DFT results

Q: What does r2SCAN+rVV10 give for orthorhombic SO₂ClF [#29]?
A: The hole eff. mass (c direction) is 14 m0, the mh* along b is 25 m0 and the a-axis hole mass mh,a is 33 m0.

Task: estimate the r2SCAN result for monoclinic Ir₃AcBa₄O₁₂ [#12].
Answer: mh* along b 2.5 m0 and a-axis hole mass mh,a 2.6 m0

Q: What does r2SCAN+rVV10 give for monoclinic RhCuKBr₆ [#5]?
A: The effective hole mass 8° away from the [101̄] direction is 5.0 m0, the mh* along b is 7.3 m0 and the effective hole mass 2° away from the [101] direction is 11 m0.

Q: What does r2SCAN+rVV10 give for hexagonal ordered W₀.₅Mo₀.₅Se₂ [#187]?
A: The effective mass of holes in the a–b plane is 0.84 m0 and the hole eff. mass (c direction) is 1.3 m0.

Task: estimate the r2SCAN+rVV10 result for monoclinic OsSe₂Br₁₂ [#12].
Answer: mh at 2° to [100] 4.0 m0 and mh* along b 8.6 m0

Task: estimate the r2SCAN result for monoclinic HfNa₂S₃ [#12].
Answer: a-axis hole mass mh,a 0.61 m0, mh* along b 0.81 m0 and effective hole mass along the ab-plane normal 5.2 m0

Q: What does r2SCAN+rVV10 give for tetragonal ordered RbLiSe₀.₅S₀.₅ [#99]?
A: The effective mass of holes in the a–b plane is 1.0 m0 and the hole eff. mass (c direction) is 7.7 m0.

Task: estimate the r2SCAN result for triclinic Bi₂SrB₄O₁₀ [#2].
Answer: effective hole mass 13° away from the [111̄] direction 2.3 m0, effective hole mass 14° away from the [101] direction 4.3 m0 and hole mass mh at 25° off the b-axis 7.2 m0